{"formula": "Ti7Pb8SiO24", "sg": "Pm-3m", "xc": "HSE06 hybrid DFT", "calculated electronic band gap [eV]": 2.62}